Calculated properties

HgCd4Te5 (R3m); phonons at Γ and the response to a field (r2SCAN+rVV10); AMSET input static dielectric constant ε<sub>0</sub> 12.5; effective energy of the polar optical phonons 17 meV
CdBeS2 (I-42d); phonons at Γ and the response to a field (r2SCAN); AMSET input static dielectric constant ε<sub>0</sub> 8.9; effective energy of the polar optical phonons 41 meV
Ag<sub>3</sub>Cu<sub>3</sub>P<sub>2</sub>S<sub>8</sub> (P1); phonons at Γ and the response to a field (r2SCAN); AMSET input static dielectric constant ε<sub>0</sub> 9.6; effective energy of the polar optical phonons 27 meV